First-principles data

1. CsNpI₆ (R3̄m): r2SCAN+rVV10 magnetization 0.071 T, spin polarization ratio at the Fermi level 49 %
2. La₃Rh₉P₂ (P3̄m1): r²SCAN magnetization 0.050 T, spin polarization ratio at the Fermi level -33 %
3. La2Sc3Rh2 (C2/m): r²SCAN magnetization 0.025 T, spin polarization ratio at the Fermi level 13 %
4. ZrV₄Mn₅ (P4/mmm): r²SCAN magnetization 0.30 T, spin polarization ratio at the Fermi level -9 %